crystal & symmetry & system & method & remark & result \\
\hline
O6 Sr2 V1 W1 & C2/m & - & r2SCAN+U & - & elastic constant C$_{46}$ -13.6 GPa \\
Br6 Cs1 Sr1 Tm1 & P312 & - & r2SCAN+rVV10 shifted to the HSE06 gap & 4f levels left out & threshold energy for direct absorption of 1 per micrometer 6.12 eV; calculated absorption threshold measured from the band-gap energy 0.08 eV; threshold energy for direct absorption of 10 per micrometer 6.23 eV; optical absorption coefficient for vertical transitions at a wavelength of 589 nm 0.00 per μm; η$_{max}$ of an ideal 0.5 μm thick solar cell (direct transitions only) 0.0 % \\
Gd2Zn(SO4)2(TeO3)2 & P-1 & (001) surface, ending in half a plane of Zn over O & DFT (r2SCAN) & - & surface energy 0.59 J m-2 \\
Bi2 Se4 Sn1 & R-3m & - & hybrid DFT (HSE06) & - & calculated energy band gap 0.90 eV \\
DyZnGa & P63/mmc & - & DFT (r2SCAN) & - & Ga NQCC (absolute value) 17.7 MHz; highest Ga NQR frequency 8.84 MHz \\
Y2MoCrC3 & Cm & - & DFT (r2SCAN) & - & elastic constant C$_{11}$ 281 GPa; elastic constant C$_{12}$ 102 GPa; elastic constant C$_{13}$ 107 GPa; elastic constant C$_{22}$ 211 GPa; elastic constant C$_{23}$ 91.8 GPa; elastic constant C$_{33}$ 280 GPa \\
C$_{10}$H$_{8}$Cl$_{2}$CoN$_{2}$ & P-1 & - & r2SCAN+rVV10 & - & effective DOS N$_{v}$ (T = 300 K) 1.1e+21 cm^-3; E(VB) − E(VB−1) in the spin channel of the valence-band maximum 0.00 eV; energy separation between the spin-up and spin-down valence-band maxima 0.47 eV \\
Al6 Au1 Pd5 & P2/m & point defect Au$_{Pd}$[0] (site 2 of 3), 24-atom simulation cell, with respect to the elemental phases & DFT (r2SCAN) & - & E$_{f}$ 1.17 eV \\
orthorhombic perovskite BaTiO$_{3}$ & - & hole carriers & r2SCAN+SOC & - & Seebeck coefficient at 300 K and a carrier concentration of 1e+18 cm⁻³ 708 uV/K; Seebeck coefficient at 300 K and a carrier concentration of 1e+19 cm⁻³ 510 uV/K; Seebeck coefficient at 300 K and a carrier concentration of 1e+20 cm⁻³ 314 uV/K; Seebeck coefficient at 300 K and a carrier concentration of 1e+21 cm⁻³ 131 uV/K \\
Cu2 Mg3 Pt1 Y3 & P-62m & pressurized to 4 GPa & DFT (r2SCAN) & - & unit-cell parameter a 7.223 Å; unit-cell parameter c 4.051 Å; ρ$_{calc}$ 6.004 g/cm³; nearest-neighbor distance averaged over all atoms 2.801 Å; shortest Mg–X distance (X in the first shell) 2.682 Å; longest Mg–neighbour distance in the first coordination sphere 3.283 Å \\
melt-quenched amorphous HfO$_{2}$–ZrO$_{2}$–Al$_{2}$O$_{3}$ (57.8 mol% HfO$_{2}$, 35.3 mol% ZrO$_{2}$, 7 mol% Al$_{2}$O$_{3}$) & - & - & r2SCAN+rVV10 & a learned potential made the glass; this method failed its lab check; its conductivities tend to be low & AF thermal conductivity at 300 K 0.893 W/(m K); 300 K thermal diffusivity 0.349 mm²/s \\
B2 Be1 Na2 O5 & C2/c & point defect Va$_{Na}$ & r2SCAN with HSE06 band edges & further charges may be stable & unpaired electron count at charge 0 1; unpaired electron count at charge -1 0.00 \\
Sc1 Zn2 & Imma & - & DFT (r2SCAN) & - & B$_{0}$ 87 GPa \\
Al2 Pd13 & P-1 & - & DFT (r2SCAN) & - & orbital-resolved DOS at E$_{F}$ for Pd 4d (eV⁻¹ per Pd atom) 1.12; orbital-resolved DOS at E$_{F}$ for Al 3p (eV⁻¹ per Al atom) 0.15 \\
Al1 Ba2 Ga1 H2 Sn2 & P3m1 & +0.75% [0001] uniaxial strain & DFT (r2SCAN) & - & unit-cell parameter a 4.573 Å; unit-cell parameter c 21.62 Å; ρ$_{calc}$ 5.179 g/cm³; nearest-neighbor distance averaged over all atoms 2.215 Å; shortest Sn–X distance (X in the first shell) 2.705 Å; longest Sn–neighbour distance in the first coordination sphere 2.725 Å \\
Ni1 Pd1 Si4 Ta2 & Pm & - & DFT (r2SCAN) & - & unit-cell parameter a 5.949 Å; b-axis length 2.953 Å; unit-cell parameter c 6.648 Å; ρ$_{calc}$ 9.092 g/cm³; nearest-neighbor distance averaged over all atoms 2.453 Å; average bond length from Pd to its 6 closest atoms 2.501 Å \\
Co2 Ga5 Hf4 & P2/m & - & DFT (r2SCAN) & - & magnetization M 0.00 μB/atom \\
Cl6 Rb1 Re1 & R-3 & - & DFT (PBEsol) & - & near-Fermi-level density of states (DOS, window half-width ≈ 0.2 eV) 0.567 states/eV per atom; near-E$_{F}$ spin polarization 99.97 %; largest atomic spin magnetic moment 1.252 μB \\
CuPN2 & I-42d & - & DFT (r2SCAN) & signs depend on the cell's orientation & piezoelectric modulus d$_{14}$ 1.4 pC/N; piezoelectric modulus d$_{36}$ 0.9 pC/N \\
ordered In$_{0.25}$Al$_{0.75}$N & Cm & point defect C$_{N}$, 2a site at (0.69, 0, 0.69) & r2SCAN with HSE06 band edges & - & full width at half maximum of the emission band at 300 K for electron capture at charge 0 0.59 eV \\
C16H11ClN2OS2 & P-1 & - & r2SCAN+rVV10 & - & mean atomic volume 11.3 A^3/atom \\
AlF$_{3}$(10-14) (R-3c) with a Pb$_{3}$O$_{4}$(100) (Pbam) overlayer & - & - & r2SCAN+rVV10 & - & interfacial work of separation 0.960 J m-2; minimum interfacial distance 1.86 Å; interface dipole -2.92 eV \\
F5 Ga1 Mg1 & C222$_{1}$ & point defect Mg$_{i}$ & DD-RSH-CAM & further charges may be stable & trap level E$_{t}$ − E$_{v}$ (1+/2+) 10.27 eV; trap depth E$_{c}$ − E$_{t}$ (1+/2+) 2.58 eV \\
In3Al2Sb2As3 & R3m & +2% uniaxial strain along [1-100] & DFT (r2SCAN) & - & avg. transverse strain ε$_{T}$ -0.509 % \\
Mn1 O3 Sr2 & Pca2$_{1}$ & - & r2SCANh & - & calculated direct gap E$_{g}$^dir 2.64 eV; ρ$_{calc}$ 4.90 g/cm³; energy above the convex hull of competing phases 44 meV atom⁻¹ \\
MAX-phase Zr$_{2}$GaC & - & - & DFT (LDA) & - & heat of formation -0.79 eV atom⁻¹ \\
Ga2 Si5 Sr4 & P2/m & - & DFT (r2SCAN) & - & ħω_p (intraband, unscreened) 3.15 eV; minimum unscreened ħω_p over polarizations 2.90 eV; first (lowest) plasmon energy 12.57 eV; solar absorptance of an opaque sample 52 %; luminous transmittance of a 10 nm thick film 27 %; width of the photon-energy range with hyperbolic dispersion 0.00 eV \\
ZnPtAs & F-43m & on the lattice of MgPtAs & DFT (r2SCAN) & - & minimum optical phonon frequency ω$_{min}$ at the Γ point (imaginary modes negative) 100.2 cm-1; electron-phonon coupling constant λ 1.180; mean free path of electrons at 300 K 3.231 nm \\
C2 Cs2 Pt1 & P-3m1 & - & r2SCAN+SOC & The undoped crystal's own electrons and holes change the coefficient by 10 μV/K or more up to 10¹⁸ per cm³ at 900 K, and the second set's often at heavier doping and lower temperature too. Those values hang on the gap, and on giving electrons and holes the same relaxation time. r2SCAN usually makes a gap too narrow. HSE06 gives these bands a gap of 1.53 eV & undoped Seebeck coefficient at 600 K in the density-of-states scattering model -677 uV/K; undoped Seebeck coefficient at 900 K in the density-of-states scattering model -367 uV/K \\
HoNbO4 & C2/c & electrons & r2SCAN+SOC & - & peak relaxation-time-normalized power factor at 300 K 18 ×10¹⁰ W/(m K² s); peak relaxation-time-normalized power factor at 600 K 36 ×10¹⁰ W/(m K² s); peak relaxation-time-normalized power factor at 900 K 41 ×10¹⁰ W/(m K² s) \\
Bi3 Ga5 O12 & Ia-3d & point defect H$_{i}$, at the allowed chemical potentials that minimize its formation energy & r2SCAN with HSE06 band edges & - & defect formation enthalpy with the Fermi energy at midgap 0.87 eV \\
Au1 O1 Sb1 & Imma & - & r2SCAN+rVV10 & - & magnetization M 0.00 μB/atom \\